Calculated properties

With GGA-PBEsol, we obtain for RbBiS2 in R-3m a volume of the unit cell (hexagonal axes, 12 atoms) of 336.3 Å³ and a volume per atom of 28.03 Å³.